Calculated properties

## Ba3SrHfO6 in R-3c
HSE06 results
cell volume V (hexagonal axes): 1163 Å³
number of atoms in the cell: 66
volume per atom: 17.62 Å³